At the r2SCAN level, orthorhombic Cu2NiTa (space group Pmmn) shows an imaginary part of the dielectric constant due to interband transitions at 0.5 eV of 33, an imaginary part of the dielectric constant due to interband transitions at 0.75 eV of 28, an imaginary part of the dielectric constant due to interband transitions at 1 eV of 24, an imaginary part of the dielectric constant due to interband transitions at 1.25 eV of 25, an imaginary part of the dielectric constant due to interband transitions at 1.5 eV of 26 and an imaginary part of the dielectric constant due to interband transitions at 2 eV of 22.

According to r²SCAN+rVV10, amorphous Si55Al45 oxide (remark: a learned potential made the glass) has an isochoric specific heat capacity from harmonic phonons at 100 K of 0.252 J g⁻¹ K⁻¹, an isochoric specific heat capacity from harmonic phonons at 150 K of 0.412 J g⁻¹ K⁻¹, an isochoric specific heat capacity from harmonic phonons at 200 K of 0.549 J g⁻¹ K⁻¹, an isochoric specific heat capacity from harmonic phonons at 250 K of 0.663 J g⁻¹ K⁻¹, an isochoric specific heat capacity from harmonic phonons at 300 K of 0.758 J g⁻¹ K⁻¹ and an isochoric specific heat capacity from harmonic phonons at 400 K of 0.897 J g⁻¹ K⁻¹.

At the r²SCAN+rVV10 level, monoclinic Na2NpPb3Se6 (space group C2/m) shows a Vzz(Na) of -0.191 ×10²¹ V/m², an asymmetry parameter η of the Na EFG tensor of 0.56, an absolute value of the nuclear quadrupole coupling constant of sodium of 0.481 MHz and a highest-frequency Na NQR line of 0.253 MHz.

According to r2SCAN, tetragonal Mn4PdTi5 (space group P4/mmm) has a bulk modulus B of 125 GPa.

At the r²SCAN+U level, monoclinic HfO9V3 (space group Cc) shows a net μ_spin (SOC) of 1.00 μB per formula unit.

According to HSE06, monoclinic BaGeLi2Se3Te (space group Cm) has a calculated lowest direct bandgap of 1.79 eV, a calculated Eg^SOC of 1.77 eV and a calculated Eg^dir (with SOC) of 1.77 eV.

According to HSE06, CaIn2S3O (space group Cm) has an average volume per atom of 21.2 Å3/atom.

At the r2SCAN level, Au4Zn5 (space group I4/mmm) (on the lattice of Cu4Zn5) shows a DOS within ~0.2 eV of EF of 0.187 states/eV per atom.

According to r2SCAN, monoclinic Ba3Ca2Ge2N6 (space group C2/c) has an average Bader charge of Ba of 1.39 e, an average Bader charge of Ca of 1.47 e, an average Bader charge of Ge of 1.83 e and an average Bader charge of N of -1.80 e.

According to HSE06 + spin-orbit coupling, positive charge carriers (holes) in monoclinic BiF7Sr (space group P2_1/m) (remark: The holes are so heavy that they may hop rather than move in bands, which the calculation assumes) has a thermoelectric power (TEP) at 600 K with doping of 1e+18 per cubic centimetre of 823 μV K⁻¹, a thermoelectric power (TEP) at 600 K with doping of 1e+19 per cubic centimetre of 625 μV K⁻¹, a thermoelectric power (TEP) at 600 K with doping of 1e+20 per cubic centimetre of 427 μV K⁻¹ and a thermoelectric power (TEP) at 600 K with doping of 1e+21 per cubic centimetre of 236 μV K⁻¹.

At the r2SCAN level, tetragonal Ru3V2Zn(100) (space group P4/mmm) (outermost layer V2Zn, subsurface 3 Ru and, on the other side, outermost layer 3 Ru, subsurface V2Zn) shows an average surface energy of the two slab faces of 2.84 J/m2 and a mean tensile surface stress τ (in-plane average) of 2.1 N/m.

At the r2SCAN level, YCo2SiAs (space group I4mm) shows a net magnetization of 0.29 μB per atom.

At the r2SCAN level, tetragonal Li3NpO4 (space group I4/mmm) shows a mn* parallel to the (001) plane of 3.3 m_e.

At the PBEsol level, rhombohedral AlIn6P5Sb2 (space group R3m) (-1.2% (0001) biaxial strain) shows a strain energy of 3.011 meV/atom and an average in-plane normal stress (+ tensile, − compressive) of -1.475 GPa.

At the r2SCAN level, MgZr(BO3)2 (space group R-3) shows a bulk modulus B of 149 GPa.

According to r²SCAN+rVV10, monoclinic B4N2O3 (space group C2/c) has an average volume per atom of 9.1 Å3/atom.

According to r2SCAN, Pt12AuSb3 (space group P4/mmm) has a Sb 5p PDOS per atom integrated over occupied states of 3.0 and a band center ε_5p − EF of occupied Sb states of -5.99 eV.

According to r2SCAN, monoclinic Ca3Pd4Si2 (space group C2/m) has an imaginary part of the dielectric constant due to interband transitions at 3 eV of 7.3 and an imaginary part of the dielectric constant due to interband transitions at 5 eV of 5.3.

At the r2SCAN level, MgHf2Mo (space group P4/mmm) shows a modulus of elasticity in shear of 44.8 GPa, a Young's modulus E of 116 GPa, a Poisson ratio of 0.29, a theoretical density of 9.78 g/cm^3, a bulk modulus B of 85.3 GPa and a universal anisotropy index A^U of 0.66.

At the r2SCAN level, Ba2Ho(BO3)2Cl (space group P21/m) (remark: 4f levels left out) shows a ΔE_hull of 0.0 meV/atom and a theoretical density of 5.17 g/cm^3.

According to r²SCAN+rVV10, Ba2OS (space group R-3m) has a ΔE_hull of 85 meV/atom, a cohesive energy of 5.15 eV per atom and a theoretical density of 5.11 g/cm^3.

At the r2SCAN level, hexagonal HfMo2N3(10-10) (space group P6_322) (4.3-Å-thick slab) shows a surface energy of 2.62 J/m2.

According to HSE06, triclinic GeO6V2 (space group P-1) has a calculated band-gap energy of 1.91 eV.

According to r²SCAN+rVV10, Ba2MgSnS5 (space group Cmc21) (at 300 K) has a median group velocity of heat-carrying phonons along the direction of lowest thermal conductivity of 1.9 km/s and a median τph (heat carriers, lowest-κ direction) of 13 ps.

At the r2SCAN level, monoclinic In2Mg5Sn2 (space group C2/m) shows a real part ε1 of the complex permittivity for 633 nm light of -17 and an imaginary permittivity ε″ at 633 nm of 30.

According to r²SCAN with HSE06 band edges, In on Zn's site in cubic ZnIn2S4 (space group Fd-3m) (in the growth that favours it most) has a defect formation energy at the valence band maximum (q = +1) of -1.82 eV, a defect formation energy at the valence band maximum (q = 0) of 0.53 eV and a defect formation energy at the valence band maximum (q = -1) of 2.92 eV.

At the r2SCAN level, hexagonal Cu2Mg3RhY3 (space group P-62m) shows a ρλ product along the least favorable axis of 21.4 ×10⁻¹⁶ Ω m².

According to r2SCAN, orthorhombic CCaFe2Si (space group Cmcm) has an ωp of 2.44 eV, a root-mean-square Fermi velocity of 2.58 ×10⁵ m/s, a figure of merit ρ0λ of 24.3 ×10⁻¹⁶ Ω m², a lowest free-carrier plasma energy of 1.33 eV, a largest principal plasma frequency of 3.22 eV and an electrical resistivity times electron mean free path (ρ·λ) for transport along the best axis of 14.7 ×10⁻¹⁶ Ω m².

At the SCAN level, cubic CMg2Pt6 (space group Fm-3m) shows a calculated band-gap energy of 0.00 eV.

According to r2SCAN, orthorhombic CrRu3 (space group Pmm2) has a calculated band-gap energy of 0.00 eV.

According to r²SCAN+rVV10 with HSE06 band edges, a Te vacancy in orthorhombic GeTe4Zr (space group Cmc2_1) (Wyckoff position 4a at (0, 0.48, 0.47), chemical potentials most favourable to the defect) (remark: further charges may be stable) has a defect formation energy at the valence band maximum (q = 0) of 0.48 eV.

At the r2SCAN level, CaMg3Ag2 (space group P6/mmm) shows an absolute value of the nuclear quadrupole coupling constant of magnesium of 7.72 MHz, a highest-frequency Mg NQR line of 2.29 MHz, a Vzz(Ag) of -1.63 ×10²¹ V/m² and an asymmetry parameter η of the Ag EFG tensor of 0.00.